## AlFeMn (space group P4/nmm)
r2SCAN meta-GGA results
volume: 13.4 Å³ per atom

## CuAu2NiIn (space group P3m1), on the lattice of CuAu2AgIn
r2SCAN meta-GGA results
density of states within about 0.2 eV of the Fermi level: 0.588 states/eV per atom

## cubic Si(110) covered by tetragonal CuGaS2(110)
r2SCAN+rVV10 results
work of separation: 2.15 J/m²
shortest distance across: 2.23 Å

## Al15La3Ge5O37 (space group Cc)
DFT (PBEsol) results
remark: doubtful: the cell isn't fully relaxed
lowest optical phonon at the zone centre (negative if imaginary): 38.92 cm⁻¹